{"formula": "largely disordered BaW/amorphous ZrO₂, interfacial oxygen 7 nm⁻²", "xc": "DFT (r2SCAN)", "remark": "a learned potential made the glass", "vacuum work function of the electrode cleaved from the insulator [eV]": 2.594}
{"formula": "Ba₄Ir₂O₉", "sg": "P321, No. 150", "xc": "DFT (r2SCAN)", "remark": "the magnetic order is undecided", "largest local moment [μB]": 0.82, "μ_0M [T]": 0.00, "energy change from FM to the most stable non-FM ordering [meV per magnetic atom]": -2}
{"formula": "ThP", "sg": "Fm-3m", "xc": "DFT (r2SCAN)", "interband imaginary permittivity ε″ at 0.5 eV": 17, "interband imaginary permittivity ε″ at 0.75 eV": 8.2, "interband imaginary permittivity ε″ at 1 eV": 4.1, "interband imaginary permittivity ε″ at 1.25 eV": 2.4, "interband imaginary permittivity ε″ at 1.5 eV": 2.0, "interband imaginary permittivity ε″ at 2 eV": 2.6}
{"formula": "Sr₅(BO₃)₃F", "sg": "Pnma, No. 62", "case": "paired B-on-Sr and Sr-on-B antisites, charge: 0", "xc": "DFT (r2SCAN)", "remark": "ends as another defect, in which an exchanged atom lies far from the site that it was given", "formation energy of a pair of neighbouring anti-site defects [eV]": 5.09}